Simulation summary

Formula & Space group & Method & Result \\
\hline
ZnRh$_{9}$Ta$_{2}$ & P4/mmm, #123 & r²SCAN & shortest Ta–Rh distance 2.68 Å; nearest-neighbour Rh–Rh distance 2.71 Å; shortest Rh–Zn distance 2.71 Å \\
MoNpNiO$_{6}$ & P$\bar{3}$1c, #163 & r²SCAN+U & shortest Mo–O distance 2.03 Å; shortest Ni–O distance 2.06 Å; shortest Np–O distance 2.08 Å \\
ScY$_{2}$CSb & P4/mmm, #123 & r²SCAN & shortest Sc–C distance 2.27 Å; shortest Y–C distance 2.44 Å; shortest Y–Sb distance 3.33 Å \\
PdRuZr$_{2}$ & P4/mmm, #123 & r²SCAN & shortest Zr–Ru distance 2.82 Å; shortest Zr–Pd distance 2.90 Å \\
Sr2H3I & P-3m1 & r²SCAN & shortest Sr–H distance 2.46 Å; nearest-neighbour H–H distance 2.68 Å; shortest Sr–I distance 3.47 Å \\
Na2BiPuS4 & P2/m & r²SCAN & shortest Pu–S distance 2.81 Å; shortest Bi–S distance 2.83 Å; shortest Na–S distance 2.93 Å \\
GaZn$_{2}$Y$_{2}$ & C2/m, #12 & r²SCAN & shortest Zn–Ga distance 2.53 Å; shortest Y–Zn distance 3.01 Å \\
Pt$_{6}$YCa$_{5}$ & Cmmm, #65 & r²SCAN & shortest Y–Pt distance 2.93 Å; shortest Ca–Pt distance 2.95 Å \\
rhombohedral silver bismuth diselenide & R$\bar{3}$m, #166 & r²SCAN & shortest Ag–Se distance 2.88 Å; shortest Bi–Se distance 2.96 Å \\
AlAgTi & Cmcm, #63 & r²SCAN & nearest-neighbour Al–Al distance 2.77 Å; nearest-neighbour Ti–Ti distance 2.79 Å; shortest Ag–Al distance 2.80 Å \\
PaCuTlS$_{4}$ & P2$_{1}$/m, #11 & r²SCAN & shortest Cu–S distance 2.25 Å; shortest Pa–S distance 2.59 Å; shortest Tl–S distance 3.11 Å \\
Y$_{6}$Si$_{2}$AsTe$_{3}$ & C2/m, #12 & r²SCAN+rVV10 & shortest Y–Si distance 2.83 Å; shortest Y–As distance 2.89 Å; shortest Y–Te distance 3.12 Å \\